| Formula | Symmetry | Theory | Result |
|---|---|---|---|
| InSbO$_4$ | P2$_1$/c, no. 14 | DFT-r2SCAN | Frohlich constant for electrons 1.11; electron polaron binding energy 75 meV; polaronic electron mass 0.29 m0; Fröhlich α (holes) 2.97; h⁺ polaron binding energy 207 meV; h⁺ polaron eff. mass 3.2 m0 |
| Mg2Sn3O8 | C2/m | DFT-r2SCAN | Frohlich constant for electrons 1.41; electron polaron binding energy 105 meV; polaronic electron mass 0.42 m0; Fröhlich α (holes) 4.75; h⁺ polaron binding energy 379 meV; averaged LO-phonon energy E$_{LO}$ 73 meV |
| AlCoBi$_2$O$_6$ | R3, no. 146 | r2SCAN+U | Frohlich constant for electrons 2.15; electron polaron binding energy 120 meV; polaronic electron mass 1.5 m0; Fröhlich α (holes) 2.87; h⁺ polaron binding energy 162 meV; h⁺ polaron eff. mass 3.3 m0 |
| SnMgAg$_2$S$_4$ | I$\bar{4}$, no. 82 | DFT-r2SCAN | Frohlich constant for electrons 0.477; electron polaron binding energy 17 meV; polaronic electron mass 0.23 m0; Fröhlich α (holes) 0.997; h⁺ polaron binding energy 35 meV; averaged LO-phonon energy E$_{LO}$ 35 meV |
| TiIn$_2$ZnO$_6$ | R3, no. 146 | DFT-r2SCAN | Frohlich constant for electrons 1.48; electron polaron binding energy 100 meV; polaronic electron mass 0.52 m0; averaged LO-phonon energy E$_{LO}$ 67 meV |
| AlMgYS$_4$ | Imma, no. 74 | DFT-r2SCAN | Frohlich constant for electrons 1.09; electron polaron binding energy 52 meV; polaronic electron mass 0.44 m0; Fröhlich α (holes) 2.08; h⁺ polaron binding energy 101 meV; averaged LO-phonon energy E$_{LO}$ 47 meV |
| In$_2$SiO$_5$ | Pnnm, no. 58 | DFT-r2SCAN | Frohlich constant for electrons 1.60; electron polaron binding energy 108 meV; polaronic electron mass 0.48 m0; averaged LO-phonon energy E$_{LO}$ 66 meV |
| AlYSr$_2$S$_5$ | Cmc2$_1$, no. 36 | DFT-r2SCAN | Frohlich constant for electrons 1.93; electron polaron binding energy 65 meV; polaronic electron mass 0.75 m0; Fröhlich α (holes) 2.67; h⁺ polaron binding energy 92 meV; h⁺ polaron eff. mass 2.0 m0 |
| Au$_3$Sm$_3$Sb$_4$ | I$\bar{4}$3d, no. 220 | r2SCAN+rVV10 and r2SCAN | Frohlich constant for electrons 0.154; electron polaron binding energy 2.0 meV; polaronic electron mass 0.27 m0; Fröhlich α (holes) 0.343; h⁺ polaron binding energy 4.6 meV; h⁺ polaron eff. mass 1.2 m0 |
| natisite-type TiNa$_2$GeO$_5$ | - | DFT-r2SCAN | Frohlich constant for electrons 6.93; Fröhlich α (holes) 6.60; averaged LO-phonon energy E$_{LO}$ 58 meV |
| BaAsF$_5$ | P$\bar{1}$, no. 2 | DFT-r2SCAN | Frohlich constant for electrons 11.4; Fröhlich α (holes) 19.7; averaged LO-phonon energy E$_{LO}$ 38 meV |
| lithium formate monohydrate (CH$_3$LiO$_3$) | - | r2SCAN+rVV10 and r2SCAN | Frohlich constant for electrons 5.08; electron polaron binding energy 439 meV; polaronic electron mass 14 m0; Fröhlich α (holes) 9.30; averaged LO-phonon energy E$_{LO}$ 80 meV |
| CaC$_2$ | I4/mmm, no. 139 | DFT-r2SCAN | Frohlich constant for electrons 1.94; electron polaron binding energy 97 meV; polaronic electron mass 0.68 m0; Fröhlich α (holes) 4.82; h⁺ polaron binding energy 252 meV; averaged LO-phonon energy E$_{LO}$ 49 meV |
| Bi$_2$BaO$_4$ | C2/m, no. 12 | r2SCAN+rVV10 and r2SCAN | Frohlich constant for electrons 1.92; electron polaron binding energy 95 meV; polaronic electron mass 0.73 m0; averaged LO-phonon energy E$_{LO}$ 50 meV |
| Ag$_2$SrBaS$_2$F$_2$ | P4mm, no. 99 | DFT-r2SCAN | Frohlich constant for electrons 2.18; electron polaron binding energy 66 meV; polaronic electron mass 0.61 m0; Fröhlich α (holes) 4.24; h⁺ polaron binding energy 135 meV; averaged LO-phonon energy E$_{LO}$ 29 meV |
| In$_2$MgSe$_2$S$_2$ | R$\bar{3}$m, no. 166 | r2SCAN+rVV10 and r2SCAN | Frohlich constant for electrons 0.715; electron polaron binding energy 19 meV; polaronic electron mass 0.19 m0; Fröhlich α (holes) 2.88; h⁺ polaron binding energy 79 meV |